Calculated properties

| Compound | Symmetry | Theory | Result |
|---|---|---|---|
| Nb₂O₅ | Cmmm | SevenNet-l3i5 (machine-learned potential) | cell volume V (14 atoms) 202.1 Å³ |
| RuVCl₆ | C2 | r2SCAN+U+rVV10 | cell volume V (Z = 4) 717.8 Å³ |
| SnGe3 | P3m1 | LAK | cell volume V 219.9 Å³; number of formula units Z 2 |
| LaMo₂B₂ | I4/mmm | optB88-vdW | cell volume V 158.0 Å³; number of atoms in the cell 10; volume per atom 15.80 Å³ |
| KLi₇(O₂)₄ | P-3m1 | r2SCAN | cell volume V (16 atoms) 144.6 Å³; volume per atom 9.040 Å³ |
| ZrSn₃S₆Te₂ | P3m1 | LDA | cell volume V 282.1 Å³; number of atoms in the cell 12 |
| KAsCO | R3m | LDA | cell volume V (hexagonal axes) 286.7 Å³; number of formula units Z 3 |
| Sc2ZrO | Cmmm | r2SCAN+D3(BJ) | cell volume V (8 atoms) 138.5 Å³ |
| AuThN | I4/mmm | r2SCAN | cell volume V (Z = 4) 250.2 Å³ |
| WSCl₄ | I4 | PBE | cell volume V (Z = 2) 470.8 Å³ |
| In₂Ga₂SSe₃ | P3m1 | PBE+D3(BJ) | cell volume V (8 atoms) 210.2 Å³ |
| Nb₅MoB₁₂ | P6/mmm | r2SCAN | cell volume V (18 atoms) 164.7 Å³ |